Simulation summary

LiBGeO₄ (space group I-4) by GW (G₀W₀@PBE) → calculated minimum vertical band gap 7.791 eV